Calculated properties

| compound | symmetry | case | method | remark | result |
|---|---|---|---|---|---|
| NiPuBr₆ (nickel plutonium bromide) | #12 | - | r2SCAN+U+rVV10 shifted to the HSE06 gap | - | theoretical offset of the absorption onset above the band gap 0.05 eV; E_onset (direct absorption, α = 10/μm) 2.36 eV; optical absorption coefficient for vertical transitions at a wavelength of 589 nm 2.8 per μm; photovoltaic efficiency limit of a 0.5 μm film from direct optical transitions 23.8 % |
| V-Mo compound V₃Mo₄ | #148 | - | DFT-r2SCAN | - | volume per atom 14.5 Å³ per atom |
| Sc-Rh-Ir compound Sc₂Rh₅Ir | #55 | - | DFT-r2SCAN | - | ħω_p 4.75 eV; RMS Fermi velocity 3.78 ×10⁵ m/s; ρλ 9.20 ×10⁻¹⁶ Ω m²; smallest principal plasma frequency 4.66 eV; largest principal plasma frequency 4.88 eV; ρ_0λ along the best axis 8.68 ×10⁻¹⁶ Ω m² |
| Sc₆TeO₁₂ | #148 | N at the O position, site 18f at 0.03 0.19 0.88 | r2SCAN with HSE06 band edges | further charges may be stable | emission FWHM at 300 K for electron capture in charge state 0 0.73 eV |
| Ti₆C₃O₂N | #12 | - | DFT-r2SCAN | - | N quadrupolar coupling constant C_Q (absolute value) 0.221 MHz; highest-frequency N NQR line 0.204 MHz |
| TiPb₂PoO₆ | #160 | - | DFT-HSE06 | - | theoretical minimum direct band gap 4.27 eV; theoretical E_g (with SOC) 3.50 eV; D_calc 8.42 g/cm3; energy above the lowest-energy combination of other phases 74 meV/atom |
| Cs2Rb2K3NaS4 | Fmm2 | - | DFT-PBEsol | - | frequency of the lowest Γ-point optical mode (negative values denote imaginary frequencies) 38.62 1/cm; orientationally averaged electronic relative permittivity ε_r,∞ 3.680; direction-averaged n(0) 1.918 |
| MgTi₈O₁₆ (magnesium titanium oxide) | #1 | - | r2SCAN+U | - | volume per atom 11.0 Å³ per atom |